With DFT-r2SCAN, we obtain for TiW [No. 65] a width of the hyperbolic energy window of 0.00 eV, a C* (CIE L*C*h) of 6, a color coordinate L* of 77.2, a redness (a*) of 4, a CIELAB yellow-blue coordinate b* of 4 and a lowest of the three principal plasma energies of 6.57 eV.